DFT results

Crystal, Symmetry, System, Functional, Remark, Surface energy γ [J m-2]
cesium silver telluride CsAgTe, "R-3, rhombohedral", (0001) surface plane, r²SCAN+rVV10, perhaps lowered by a distortion, 0.30
Ba3O(CO4), I4/mcm, (111) surface, r²SCAN, -, 0.61
silver indium aluminum telluride Ag2InAlTe4, "I-4, tetragonal", (211) surface plane, r²SCAN+rVV10, -, 0.51
Ba-La-Zn compound BaLa2Zn3, "P4/mmm, tetragonal", "(110) surface plane, slab thickness = 8.0 Å", optB88-vdW, doubtful: it includes the strain energy of another functional's geometry, 0.98
Hf-Zn-In compound Hf3Zn2In, "P4/mmm, tetragonal", "(101) surface plane, slab thickness = 11.7 Å", r²SCAN+rVV10, -, 2.10
AgInW2O8 (silver indium tungstate), "P2/c, monoclinic", "(110) surface plane, O-terminated, with O, WO, In and O beneath", r²SCAN, -, 0.51
Ba-Pt compound Ba4Pt, "P2/m, monoclinic", "(10-1) surface plane, Ba-terminated, with Ba beneath", r²SCAN+rVV10, -, 0.41
Li2CN2 (lithium cyanamide), "R-3, rhombohedral", (40-41) surface plane, r²SCAN, perhaps lowered by a distortion, 0.42